1. fluorite-type platinum dialuminide: r²SCAN conventional cell volume (Z = 4) 205.5 Å³
2. Ba3SrTaNbO9 (P3m1): LDA conventional cell volume 223.9 Å³, number of formula units Z 1
3. η-AuSn4 (Ccce): r²SCAN conventional cell volume (20 atoms) 506.8 Å³
4. BaFe<sub>2</sub>GeSe<sub>6</sub> (P1): r2SCAN+rVV10 conventional cell volume 256.9 Å³, number of atoms in the cell 10, volume per atom 25.69 Å³
5. LiO<sub>2</sub>Cl (Cmcm): HSE06+D3(BJ) conventional cell volume (Z = 4) 214.8 Å³
6. Mg<sub>2</sub>CdCuZn<sub>4</sub>O<sub>8</sub> (Pm): LDA conventional cell volume 189.5 Å³, number of formula units Z 1
7. NbTiN (P31m): GGA-PBEsol conventional cell volume (Z = 3) 112.8 Å³
8. Y<sub>2</sub>CF<sub>2</sub> (P6<sub>3</sub>mc): r²SCAN conventional cell volume (Z = 4) 296.0 Å³
9. Be<sub>2</sub>Ge<sub>2</sub>PAs<sub>3</sub> (C2): PBEsol+D3(BJ) conventional cell volume (16 atoms) 296.5 Å³
10. RbNbBr3 (P63/mmc): GGA-PBEsol conventional cell volume (Z = 2) 290.0 Å³
11. MnZn<sub>8</sub> (I4/mmm): r²SCAN conventional cell volume (18 atoms) 253.1 Å³
12. Hf<sub>2</sub>Sn<sub>2</sub>Te<sub>3</sub>S<sub>5</sub> (P1): r2SCAN+D3(BJ) conventional cell volume 324.7 Å³, number of atoms in the cell 12, volume per atom 27.06 Å³
13. Cd2AsBr (R3m): MACE-MPA-0 (machine-learned potential) conventional cell volume (hexagonal axes, 12 atoms) 394.8 Å³
14. Rb<sub>3</sub>LiPb<sub>4</sub> (Cmcm): r²SCAN conventional cell volume 1268 Å³, number of formula units Z 4
15. MgFeGe<sub>2</sub>O<sub>6</sub> (P2<sub>1</sub>/c): r2SCAN+U conventional cell volume (Z = 4) 462.8 Å³
16. iron monoaluminide (Pm-3m): HSE06+D3 conventional cell volume (2 atoms) 25.70 Å³
17. Pt<sub>3</sub>Rh (P6<sub>3</sub>/mmc): GGA-PBEsol conventional cell volume (8 atoms) 117.9 Å³
18. TiGeO<sub>4</sub> (Cmmm): rigid-ion Morse (force field) conventional cell volume 119.1 Å³, number of atoms in the cell 12
19. ScBiSe<sub>3</sub> (P2<sub>1</sub>/m): PET-OMAD-S (machine-learned potential) conventional cell volume (Z = 2) 267.4 Å³
20. MgGeS<sub>2</sub> (P6<sub>3</sub>mc): LDA conventional cell volume 172.4 Å³, number of atoms in the cell 8
21. Ta2W (Fd-3m): GGA-PBE conventional cell volume 434.4 Å³, number of formula units Z 8
22. KLiZnO<sub>2</sub> (C2/m): SevenNet-l3i5 (machine-learned potential) conventional cell volume 268.4 Å³, number of formula units Z 4
23. HfSi<sub>7</sub>C<sub>8</sub> (P3m1): GFN1-xTB (tight binding) conventional cell volume 190.3 Å³, number of formula units Z 1
24. TlSbSe<sub>2</sub> (R3m): r2SCAN+rVV10 conventional cell volume (hexagonal axes, Z = 3) 341.3 Å³
25. sodium titanium disulfide (R-3m): GGA-PBEsol conventional cell volume (hexagonal axes, Z = 3) 210.1 Å³, volume per atom 17.50 Å³
26. Ba<sub>2</sub>LiCu (P4/mmm): r2SCAN+D3(BJ) conventional cell volume (Z = 1) 141.3 Å³, volume per atom 35.34 Å³
27. Cs2Sc12Ge3S12 (C2/m): r²SCAN conventional cell volume 1292 Å³, number of formula units Z 2
28. PdPt<sub>3</sub>As (Cmcm): r²SCAN conventional cell volume 323.2 Å³, number of formula units Z 4
29. ordered ZnS<sub>0.75</sub>Se<sub>0.25</sub> (R3m): PET-OMAD-S (machine-learned potential) conventional cell volume (hexagonal axes) 479.4 Å³, number of atoms in the cell 24
30. Gd3Sc2Sn3 (P63/mcm): r²SCAN conventional cell volume (16 atoms) 432.3 Å³
31. Sc4Al3N7 (Immm): GGA-PBEsol conventional cell volume (28 atoms) 280.2 Å³
32. Zr<sub>3</sub>S<sub>2</sub>Se<sub>4</sub> (P3m1): rVV10 conventional cell volume 225.4 Å³, number of atoms in the cell 9